{"formula": "K2CaMgSb2", "sg": "P-4m2", "xc": "r²SCAN+rVV10", "C_V at 50 K [J/(mol K)]": 67.2, "C_V at 100 K [J/(mol K)]": 112.8, "C_V at 200 K [J/(mol K)]": 138.0, "C_V at 298 K [J/(mol K)]": 144.0, "C_V at 600 K [J/(mol K)]": 148.2, "C_V at 1000 K [J/(mol K)]": 149.4}
{"formula": "Ca2SnPtO6", "sg": "C2/m", "xc": "r2SCAN", "average linear thermal expansion coefficient at 300 K [10⁻⁶/K]": 7.685, "Grüneisen coefficient at a temperature of 300 K": 1.350, "isobaric heat capacity C_p at T = 300 K [J/(mol K)]": 193.7, "entropy at 298.15 K [J/(mol K)]": 182.7}
{"formula": "Mg14NbGa", "sg": "Amm2", "xc": "r2SCAN", "energy above the hull (EAH) [meV atom⁻¹]": 100, "cohesion energy [eV/atom]": 2.03, "density of states at the Fermi energy [per eV per atom]": 0.38, "bare Sommerfeld coefficient [mJ/(mol K²)]": 14.6, "density [g/cm³]": 2.45}
{"formula": "CrV2MoO6", "sg": "R3", "xc": "r²SCAN+U", "C_V at 50 K [J/(mol K)]": 12, "C_V at 100 K [J/(mol K)]": 56, "C_V at 200 K [J/(mol K)]": 140, "C_V at 298 K [J/(mol K)]": 186, "C_V at 600 K [J/(mol K)]": 230, "C_V at 1000 K [J/(mol K)]": 242}
{"formula": "Nb3Cu", "sg": "Cmmm", "xc": "PET-OMAD-S (machine-learned potential)", "lowest optical phonon frequency at Γ (imaginary shown as negative) [cm^-1]": 81.41, "average linear thermal expansion coefficient at 300 K [10⁻⁶/K]": 10.03, "Grüneisen coefficient at a temperature of 300 K": 1.868, "isobaric heat capacity C_p at T = 300 K [J/(mol K)]": 97.00, "entropy at 298.15 K [J/(mol K)]": 143.44}
{"formula": "HfTiMnIn", "sg": "P4mm", "xc": "r2SCAN", "cohesion energy [eV/atom]": 4.35, "density of states at the Fermi energy [per eV per atom]": 0.55, "bare Sommerfeld coefficient [mJ/(mol K²)]": 5.12, "density [g/cm³]": 9.07, "formation energy per atom including spin-orbit coupling [eV/atom]": -0.182}
{"formula": "Y2CoAl(110) slab", "sg": "P4/mmm", "case": "thickness t = 7.2 Å", "xc": "PBEsol+DMFT", "Sommerfeld parameter γ [mJ/(mol K²)]": 19.588}
{"formula": "ordered W0.25Mo0.75Se0.5S1.5", "sg": "P-6m2", "xc": "r²SCAN+rVV10", "S_vib at 50 K [J/(mol K)]": 4.2, "S_vib at 100 K [J/(mol K)]": 16.5, "S_vib at 200 K [J/(mol K)]": 45.3, "S_vib at 298 K [J/(mol K)]": 69.3, "S_vib at 600 K [J/(mol K)]": 117.3, "S_vib at 1000 K [J/(mol K)]": 154.5}
{"formula": "TaNbVRh", "sg": "P4mm", "xc": "r2SCAN", "energy above the hull (EAH) [meV atom⁻¹]": 53, "cohesion energy [eV/atom]": 6.42, "density of states at the Fermi energy [per eV per atom]": 0.70, "bare Sommerfeld coefficient [mJ/(mol K²)]": 6.64, "density [g/cm³]": 11.31, "formation energy per atom including spin-orbit coupling [eV/atom]": -0.300}
{"formula": "Nb2NiSb", "sg": "P21/m", "xc": "PBEsol+DMFT", "Sommerfeld parameter γ [mJ/(mol K²)]": 9.504}
{"formula": "LaYAs2", "sg": "P4/mmm", "xc": "r²SCAN+rVV10", "energy above the hull (EAH) [meV atom⁻¹]": 48, "cohesion energy [eV/atom]": 5.46, "density of states at the Fermi energy [per eV per atom]": 0.06, "bare Sommerfeld coefficient [mJ/(mol K²)]": 0.52, "density [g/cm³]": 5.79}
{"formula": "ZrPt5", "sg": "Cmmm", "xc": "r2SCAN", "energy above the hull (EAH) [meV atom⁻¹]": 13, "cohesion energy [eV/atom]": 6.44, "density of states at the Fermi energy [per eV per atom]": 0.65, "bare Sommerfeld coefficient [mJ/(mol K²)]": 9.18, "density [g/cm³]": 18.45, "formation energy per atom including spin-orbit coupling [eV/atom]": -0.731}
{"formula": "BiSc3Te2", "sg": "Immm", "xc": "r²SCAN, quasi-harmonic to first order, at constant pressure, with the electrons' part, if any", "r2SCAN-calculated heat capacity Cp at 300 K [J/(mol K)]": 150.6}
{"formula": "FeCo8", "sg": "I4/mmm", "case": "-1% [100] uniaxial strain", "xc": "PBEsol+DMFT", "Sommerfeld parameter γ [mJ/(mol K²)]": 101.79}
{"formula": "Ba2Ir3CuSb4", "sg": "P-4m2", "xc": "r2SCAN", "energy above the hull (EAH) [meV atom⁻¹]": 63, "cohesion energy [eV/atom]": 4.52, "density of states at the Fermi energy [per eV per atom]": 0.50, "bare Sommerfeld coefficient [mJ/(mol K²)]": 11.8, "density [g/cm³]": 9.98, "formation energy per atom including spin-orbit coupling [eV/atom]": -0.556}
{"formula": "La2GeSb4", "sg": "P-4m2", "xc": "r²SCAN+rVV10", "energy above the hull (EAH) [meV atom⁻¹]": 119, "cohesion energy [eV/atom]": 4.16, "density of states at the Fermi energy [per eV per atom]": 0.34, "bare Sommerfeld coefficient [mJ/(mol K²)]": 5.53, "density [g/cm³]": 6.59, "formation energy per atom including spin-orbit coupling [eV/atom]": -0.778}
{"formula": "Zr2Ru3NiGe3", "sg": "Amm2", "xc": "PBEsol+DMFT", "Sommerfeld parameter γ [mJ/(mol K²)]": 14.022}
{"formula": "CaPd2GeSi", "sg": "I4mm", "xc": "r2SCAN", "energy above the hull (EAH) [meV atom⁻¹]": 0.0, "cohesion energy [eV/atom]": 4.54, "density of states at the Fermi energy [per eV per atom]": 0.50, "bare Sommerfeld coefficient [mJ/(mol K²)]": 5.85, "density [g/cm³]": 6.52}
{"formula": "CoIrGaAl", "sg": "P4mm", "xc": "r2SCAN", "energy above the hull (EAH) [meV atom⁻¹]": 51, "cohesion energy [eV/atom]": 5.13, "density of states at the Fermi energy [per eV per atom]": 0.24, "bare Sommerfeld coefficient [mJ/(mol K²)]": 2.28, "density [g/cm³]": 11.47, "formation energy per atom including spin-orbit coupling [eV/atom]": -0.548}
{"formula": "Sc3Pt2Ga9", "sg": "Immm", "xc": "r2SCAN", "energy above the hull (EAH) [meV atom⁻¹]": 57, "cohesion energy [eV/atom]": 4.15, "density of states at the Fermi energy [per eV per atom]": 0.32, "bare Sommerfeld coefficient [mJ/(mol K²)]": 10.4, "density [g/cm³]": 8.04, "formation energy per atom including spin-orbit coupling [eV/atom]": -0.646}
{"formula": "PdO2F5", "sg": "P1", "case": "at a pressure of 0.5 GPa", "xc": "PBEsol+DMFT", "Sommerfeld parameter γ [mJ/(mol K²)]": 37.192}
{"formula": "Li2MgUTe4", "sg": "P2/m", "xc": "r²SCAN+rVV10", "energy above the hull (EAH) [meV atom⁻¹]": 42, "cohesion energy [eV/atom]": 3.68, "density of states at the Fermi energy [per eV per atom]": 0.23, "bare Sommerfeld coefficient [mJ/(mol K²)]": 4.40, "density [g/cm³]": 5.94, "formation energy per atom including spin-orbit coupling [eV/atom]": -1.045}
{"formula": "Nb2PtGa3", "sg": "P63/mmc", "xc": "r2SCAN", "energy above the hull (EAH) [meV atom⁻¹]": 0.0, "cohesion energy [eV/atom]": 5.08, "density of states at the Fermi energy [per eV per atom]": 0.25, "bare Sommerfeld coefficient [mJ/(mol K²)]": 3.48, "density [g/cm³]": 10.54, "formation energy per atom including spin-orbit coupling [eV/atom]": -0.561}
{"formula": "Cu6GeNbS8", "sg": "P63mc", "xc": "r2SCAN", "S_vib at 50 K [J/(mol K)]": 51, "S_vib at 100 K [J/(mol K)]": 157, "S_vib at 200 K [J/(mol K)]": 344, "S_vib at 298 K [J/(mol K)]": 482, "S_vib at 600 K [J/(mol K)]": 746, "S_vib at 1000 K [J/(mol K)]": 946}
{"formula": "La3Rh7Cu2", "sg": "R-3m", "xc": "r2SCAN", "energy above the hull (EAH) [meV atom⁻¹]": 0.0, "cohesion energy [eV/atom]": 5.36, "density of states at the Fermi energy [per eV per atom]": 0.64, "bare Sommerfeld coefficient [mJ/(mol K²)]": 18.2, "density [g/cm³]": 9.93}
{"formula": "V3Cr3Si2", "sg": "R32", "xc": "r2SCAN", "energy above the hull (EAH) [meV atom⁻¹]": 5, "cohesion energy [eV/atom]": 4.62, "density of states at the Fermi energy [per eV per atom]": 0.43, "bare Sommerfeld coefficient [mJ/(mol K²)]": 8.00, "density [g/cm³]": 6.35}
{"formula": "Mg2Ni5GeB2", "sg": "P4/mbm", "xc": "r2SCAN", "energy above the hull (EAH) [meV atom⁻¹]": 45, "cohesion energy [eV/atom]": 4.63, "density of states at the Fermi energy [per eV per atom]": 0.50, "bare Sommerfeld coefficient [mJ/(mol K²)]": 11.7, "density [g/cm³]": 6.64}
{"formula": "CsCdBi", "sg": "P4/nmm", "xc": "r²SCAN+rVV10", "energy above the hull (EAH) [meV atom⁻¹]": 0.0, "cohesion energy [eV/atom]": 2.00, "density of states at the Fermi energy [per eV per atom]": 0.12, "bare Sommerfeld coefficient [mJ/(mol K²)]": 0.84, "density [g/cm³]": 6.64, "formation energy per atom including spin-orbit coupling [eV/atom]": -0.444}
{"formula": "TmCoIn5", "sg": "P4/mmm", "xc": "r2SCAN", "energy above the hull (EAH) [meV atom⁻¹]": 1, "density of states at the Fermi energy [per eV per atom]": 0.34, "bare Sommerfeld coefficient [mJ/(mol K²)]": 5.53, "density [g/cm³]": 8.80}
{"formula": "SrAu2GaAl", "sg": "P4/nmm", "xc": "r2SCAN", "energy above the hull (EAH) [meV atom⁻¹]": 14, "cohesion energy [eV/atom]": 3.68, "density of states at the Fermi energy [per eV per atom]": 0.46, "bare Sommerfeld coefficient [mJ/(mol K²)]": 5.40, "density [g/cm³]": 9.01, "formation energy per atom including spin-orbit coupling [eV/atom]": -0.687}
{"formula": "La3ZnGa", "sg": "Fmmm", "xc": "r2SCAN", "energy above the hull (EAH) [meV atom⁻¹]": 50, "cohesion energy [eV/atom]": 3.60, "density of states at the Fermi energy [per eV per atom]": 0.89, "bare Sommerfeld coefficient [mJ/(mol K²)]": 10.45, "density [g/cm³]": 6.44}
{"formula": "Pb2SnS3", "sg": "P-3m1", "xc": "PBEsol", "lowest optical phonon frequency at Γ (imaginary shown as negative) [cm^-1]": 48.19, "average linear thermal expansion coefficient at 300 K [10⁻⁶/K]": 21.47, "CTE perpendicular to c at 300 K [10⁻⁶/K]": 23.02, "c-axis coefficient of thermal expansion (CTE) at 300 K [10⁻⁶/K]": 18.36, "Grüneisen coefficient at a temperature of 300 K": 2.414, "isobaric heat capacity C_p at T = 300 K [J/(mol K)]": 151.74}